{"formula": "cubic RhInSb", "sg": "F-43m, #216", "xc": "r²SCAN", "ε2^inter(0.5 eV)": 17, "ε2^inter(0.75 eV)": 19, "ε2^inter(1 eV)": 18, "ε2^inter(1.25 eV)": 16, "ε2^inter(1.5 eV)": 14, "ε2^inter(2 eV)": 17}
{"formula": "tetragonal Rh5Zn2SiB2", "sg": "P4/mbm, #127", "xc": "r²SCAN", "ε2^inter(3 eV)": 12, "ε2^inter(5 eV)": 8.6}
{"formula": "tetragonal RuAl2", "sg": "I4/mmm, #139", "xc": "r²SCAN", "ε2^inter(0.5 eV)": 0.08, "ε2^inter(0.75 eV)": 3.2, "ε2^inter(1 eV)": 5.5, "ε2^inter(1.25 eV)": 6.1, "ε2^inter(1.5 eV)": 5.1, "ε2^inter(2 eV)": 8.6}
{"formula": "GaTh4Se3", "sg": "Pm-3m", "xc": "r2SCAN+rVV10", "ε2^inter(0.5 eV)": 56, "ε2^inter(0.75 eV)": 56, "ε2^inter(1 eV)": 28, "ε2^inter(1.25 eV)": 18, "ε2^inter(1.5 eV)": 11, "ε2^inter(2 eV)": 10}
{"formula": "orthorhombic Zr3Ru4Al", "sg": "Pmmm, #47", "xc": "r²SCAN", "ε2^inter(0.5 eV)": 29, "ε2^inter(0.75 eV)": 22, "ε2^inter(1 eV)": 13, "ε2^inter(1.25 eV)": 21, "ε2^inter(1.5 eV)": 24, "ε2^inter(2 eV)": 20}
{"formula": "La3Ru2Ge7", "sg": "Cmmm", "xc": "r²SCAN", "ε2^inter(0.5 eV)": 68, "ε2^inter(0.75 eV)": 44, "ε2^inter(1 eV)": 36, "ε2^inter(1.25 eV)": 25, "ε2^inter(1.5 eV)": 23, "ε2^inter(2 eV)": 18}
{"formula": "monoclinic SiBiP", "sg": "Pc, #7", "xc": "r2SCAN+rVV10", "ε2^inter(0.5 eV)": 1.6, "ε2^inter(0.75 eV)": 0.99, "ε2^inter(1 eV)": 1.3, "ε2^inter(1.25 eV)": 1.2, "ε2^inter(1.5 eV)": 1.8, "ε2^inter(2 eV)": 4.3}
{"formula": "tetragonal La2ScIr4Ge3", "sg": "P-4m2, #115", "xc": "r²SCAN", "ε2^inter(0.5 eV)": 39, "ε2^inter(0.75 eV)": 30, "ε2^inter(1 eV)": 26, "ε2^inter(1.25 eV)": 17, "ε2^inter(1.5 eV)": 14, "ε2^inter(2 eV)": 13}